{"formula": "SrCa(CO3)2", "sg": "Pmc21", "xc": "r²SCAN", "Frohlich constant for electrons": 4.37, "electron polaron binding energy [meV]": 250, "Fröhlich coupling constant α for holes": 9.58, "mean polar LO phonon energy [meV]": 53}
{"formula": "Zr4O5N2", "sg": "I4cm", "xc": "r²SCAN", "Frohlich constant for electrons": 1.58, "electron polaron binding energy [meV]": 129, "polaron mass for electrons [m₀]": 1.1, "Fröhlich coupling constant α for holes": 2.48, "polaron binding energy for holes [meV]": 204, "effective mass of the hole polaron [m₀]": 3.3}